Simulation summary

Crystal & Symmetry & Method & Remark & Energy of formation [eV/atom] \\
\hline
UCuSn & P63/mmc & DFT (r2SCAN) & - & -0.20 \\
BiCoZr$_3$ & No. 11 & PET-OMat-S (machine-learned potential) & - & -0.33 \\
Al$_3$GaTe$_{10}$ & No. 8 & TM & doubtful: it includes the strain energy of another functional's geometry & -0.28 \\
Mg$_3$Pd$_2$Sr & No. 191 & DFT (r2SCAN) & - & -0.50 \\